DFT results

MnPt$_{2}$Cu$_{3}$ in Fddd by r²SCAN => E_above_hull 72 meV per atom, E$_{coh}$ 4.67 eV/atom, N(E$_{F}$) 0.33 per eV per atom, unrenormalised electronic heat capacity coefficient 4.62 mJ/(mol K²), density 13.2 g/cc, formation energy E$_{f}$ calculated with spin–orbit coupling (SOC) -0.273 eV/atom